Calculated properties

r2SCAN+rVV10 and r2SCAN run on gallium aluminum antimonide GaAlSb₂ (I-42d) finished: elastic constant (C11) = 88.3 GPa, elastic constant (C12) = 40.9 GPa, elastic constant (C13) = 41.6 GPa, elastic constant (C33) = 87.2 GPa, elastic constant (C44) = 42.6 GPa, elastic constant (C66) = 42.2 GPa